Calculated properties

crystal & symmetry & theory & calculated band-gap energy [eV] \\
\hline
Al$_{3}$RhSc$_{3}$Si$_{2}$ & P$\bar{6}$2m & r2SCAN meta-GGA & 0.00 \\